DFT results

With Boltzmann equation in r²SCAN, with V's mass set to 200, we obtain for the magnesium vanadium oxide MgVO$_3$ (Cmcm) (temperature: 300, mass of: V, mass: 200.0) (remark: without scattering by spins) a phonon thermal conductivity along the b axis at T = 300 K from r²SCAN Boltzmann transport calculations with the mass of one atomic species modified of 9.52 W m-1 K-1 and a c-axis lattice thermal conductivity at 300 K from the Boltzmann transport equation in r2SCAN with the atomic mass of one element altered of 11.35 W m-1 K-1.